DFT results

Q: What does CHGNet 0.3.0 (machine-learned potential) give for BaSc$_{2}$FeO$_{6}$ [R$\bar{3}$, No. 148]?
A: The volume of the conventional unit cell (hexagonal axes) is 429.5 Å³, the number of formula units Z is 3 and the volume per atom is 14.32 Å³.

Q: What does PBEsol give for HfRhGe [P-62m]?
A: The volume of the conventional unit cell is 144.0 Å³ and the number of formula units Z is 3.

Q: What does PET-OMAD-S (machine-learned potential) give for Pb$_{6}$SSe$_{5}$ [C2/m, No. 12]?
A: The volume of the conventional unit cell (24 atoms) is 671.5 Å³.

Task: estimate the r2SCAN result for CuSn$_{2}$Sb$_{3}$ [Cm, No. 8].
Answer: volume of the conventional unit cell 758.1 Å³, number of formula units Z 4 and volume per atom 31.59 Å³

Task: estimate the r2SCAN result for Zr$_{3}$TiO [Pm$\bar{3}$m, No. 221].
Answer: volume of the conventional unit cell (5 atoms) 89.70 Å³

Task: estimate the PBEsol result for VPt$_{5}$Ag$_{2}$ [I4/mmm, No. 139].
Answer: volume of the conventional unit cell 241.3 Å³, number of atoms in the cell 16 and volume per atom 15.08 Å³

Task: estimate the r2SCAN+U+rVV10 result for double perovskite Ca$_{2}$NiWO$_{6}$.
Answer: volume of the conventional unit cell 227.6 Å³ and number of atoms in the cell 20

Q: What does PET-MAD-S 1.6 (machine-learned potential) give for B$_{4}$As$_{3}$Sb [Cm, No. 8]?
A: The volume of the conventional unit cell (Z = 2) is 236.1 Å³.

Q: What does r2SCAN give for Co6Si3Ge [Cm]?
A: The volume of the conventional unit cell is 231.2 Å³, the number of formula units Z is 2 and the volume per atom is 11.56 Å³.

Task: estimate the SevenNet-0 (machine-learned potential) result for La$_{2}$SnPbO$_{2}$ [P4mm, No. 99].
Answer: volume of the conventional unit cell 146.9 Å³ and number of atoms in the cell 6

Q: What does LDA give for AgBSe$_{2}$ [C2/m, No. 12]?
A: The volume of the conventional unit cell (16 atoms) is 310.3 Å³.

Task: estimate the PW91 result for hexagonal close-packed Zr.
Answer: volume of the conventional unit cell 46.60 Å³ and number of atoms in the cell 2

Q: What does PET-OMAD-S (machine-learned potential) give for tetragonal BaMoO$_{4}$?
A: The volume of the conventional unit cell is 394.9 Å³, the number of formula units Z is 4 and the volume per atom is 16.45 Å³.

Task: estimate the PBE+D3(BJ) result for MgSiN$_{2}$ [R3m, No. 160].
Answer: volume of the conventional unit cell (hexagonal axes, Z = 3) 129.3 Å³

Task: estimate the HSEsol result for La$_{3}$SbSe$_{3}$ [P222$_{1}$, No. 17].
Answer: volume of the conventional unit cell (28 atoms) 762.4 Å³

Task: estimate the r2SCAN result for TiCr$_{2}$Ir$_{3}$ [P4/mmm, No. 123].
Answer: volume of the conventional unit cell (12 atoms) 169.4 Å³ and volume per atom 14.12 Å³

Task: estimate the r2SCAN result for SrNI [C2/m, No. 12].
Answer: volume of the conventional unit cell 355.4 Å³ and number of formula units Z 4

Q: What does PBEsol give for In3Al3N4Sb2 [P3m1]?
A: The volume of the conventional unit cell is 212.7 Å³ and the number of formula units Z is 1.

Task: estimate the PBE result for ordered NiGe$_{0.25}$Si$_{0.75}$ [Pm, No. 6].
Answer: volume of the conventional unit cell 101.7 Å³ and number of atoms in the cell 8

Task: estimate the rVV10 result for ordered In$_{2}$SSe$_{1.5}$Te$_{0.5}$ [Pm, No. 6].
Answer: volume of the conventional unit cell (10 atoms) 278.0 Å³

Q: What does rVV10 give for BaV$_{2}$O$_{5}$(SeO$_{3}$) [Pnma, No. 62]?
A: The volume of the conventional unit cell (Z = 4) is 685.9 Å³.

Q: What does r2SCAN give for LuNb$_{4}$O$_{8}$ [P$\bar{6}$m2, No. 187]?
A: The volume of the conventional unit cell is 168.7 Å³ and the number of atoms in the cell is 13.

Q: What does r2SCAN give for Cd$_{3}$FeSe$_{4}$ [Pmm2, No. 25]?
A: The volume of the conventional unit cell (Z = 1) is 217.2 Å³.

Task: estimate the r2SCAN result for La$_{4}$O$_{5}$ [I4/m, No. 87].
Answer: volume of the conventional unit cell 331.4 Å³ and number of atoms in the cell 18

Task: estimate the r2SCAN result for CaAuPb [Pnma, No. 62].
Answer: volume of the conventional unit cell (Z = 4) 304.0 Å³ and volume per atom 25.33 Å³

Q: What does optB86b-vdW give for CaPd2As2P2 [Immm]?
A: The volume of the conventional unit cell (Z = 2) is 293.6 Å³ and the volume per atom is 20.97 Å³.

Q: What does PBEsol give for Mg$_{3}$IrAu$_{2}$ [P4/mmm, No. 123]?
A: The volume of the conventional unit cell is 98.07 Å³, the number of formula units Z is 1 and the volume per atom is 16.34 Å³.

Q: What does r2SCAN give for MgZrOsSn [F$\bar{4}$3m, No. 216]?
A: The volume of the conventional unit cell is 285.8 Å³ and the number of formula units Z is 4.

Q: What does optB88-vdW give for CsAuPbTe2 [Cmme]?
A: The volume of the conventional unit cell is 819.5 Å³ and the number of atoms in the cell is 20.

Q: What does SevenNet-0 (machine-learned potential) give for CaBi$_{2}$NbO$_{6}$ [R3, No. 146] (remark: doubtful: it relaxed to a cell whose proportions differ from the given one's by over 8%)?
A: The volume of the conventional unit cell (hexagonal axes, 30 atoms) is 453.0 Å³.

Q: What does r2SCAN give for LaRhNiSi$_{2}$ [I$\bar{4}$m2, No. 119]?
A: The volume of the conventional unit cell (10 atoms) is 170.0 Å³.

Task: estimate the HSE06+D3 result for high-temperature Ru$_{2}$Ge$_{3}$.
Answer: volume of the conventional unit cell 290.0 Å³ and number of atoms in the cell 20